DFT results

Formula & Space group & Method & Net moment per formula unit [μB] \\
\hline
full-Heusler Co$_{2}$TiSn & - & r2SCAN & 2.0 \\
Sc2PbH2 & I4/mmm & r2SCAN & 0.00 \\